First-principles data

Compound & Space group & Functional & Result \\
\hline
HfCoGe & Pnma & r²SCAN & hafnium 5d density of states at the Fermi energy per eV per hafnium atom 0.52; cobalt 3d density of states at the Fermi energy per eV per cobalt atom 0.52; germanium 4s density of states at the Fermi energy per eV per germanium atom 0.008; germanium 4p density of states at the Fermi energy per eV per germanium atom 0.11 \\
YMg$_{2}$Ga$_{2}$ & I4/mmm & r²SCAN & yttrium 4d density of states at the Fermi energy per eV per yttrium atom 0.73; gallium 4s density of states at the Fermi energy per eV per gallium atom 0.030; gallium 4p density of states at the Fermi energy per eV per gallium atom 0.27 \\
SnTa$_{3}$S$_{6}$ & P6$_{3}$/mcm & r²SCAN & tin 5s density of states at the Fermi energy per eV per tin atom 0.011; tin 5p density of states at the Fermi energy per eV per tin atom 0.10; tantalum 5d density of states at the Fermi energy per eV per tantalum atom 0.63; sulfur 3p density of states at the Fermi energy per eV per sulfur atom 0.066 \\
TiPt$_{5}$Al & P4/mmm & r²SCAN & titanium 3d density of states at the Fermi energy per eV per titanium atom 0.25; platinum 5d density of states at the Fermi energy per eV per platinum atom 0.32; aluminum 3p density of states at the Fermi energy per eV per aluminum atom 0.11 \\